Computed values

| Compound | Space group | Functional | Alloy formation enthalpy from the Fd-3m parent compounds SnS2 and HfS2 [meV atom⁻¹] |
|---|---|---|---|
| rhombohedral Hf3SnS8 | No. 166 | DFT-r2SCAN | 43.61 |